## SrAg2Zn2 in I4/mmm
r2SCAN results
reflectance (450 nm): 78 %
reflectance (550 nm): 78 %
reflectance (633 nm): 77 %
reflectance (650 nm): 78 %

## Tb3WB7 in Cmcm
r2SCAN results
reflectance (450 nm): 41 %
reflectance (550 nm): 42 %
reflectance (633 nm): 42 %
reflectance (650 nm): 42 %

## tetragonal ScMgPt2 in P4/mmm
r2SCAN results
reflectance (450 nm): 54 %
reflectance (550 nm): 63 %
reflectance (633 nm): 64 %
reflectance (650 nm): 63 %

## Sc5Ni2Al4 in Pbam
r2SCAN results
reflectance (450 nm): 51 %
reflectance (550 nm): 54 %
reflectance (633 nm): 53 %
reflectance (650 nm): 54 %

## tetragonal HgCd2 in I4/mmm
r2SCAN results
reflectance (450 nm): 84 %
reflectance (550 nm): 77 %
reflectance (633 nm): 76 %
reflectance (650 nm): 77 %

## trigonal MgRh3In2 in P-3m1
r2SCAN results
reflectance (450 nm): 51 %
reflectance (550 nm): 54 %
reflectance (633 nm): 54 %
reflectance (650 nm): 54 %

## cubic FeCoAlSi in F-43m
r2SCAN results
reflectance (450 nm): 42 %
reflectance (550 nm): 48 %
reflectance (633 nm): 49 %
reflectance (650 nm): 48 %

## monoclinic Pd3Au2Al4 in C2/m
r2SCAN results
reflectance (450 nm): 47 %
reflectance (550 nm): 42 %
reflectance (633 nm): 55 %
reflectance (650 nm): 62 %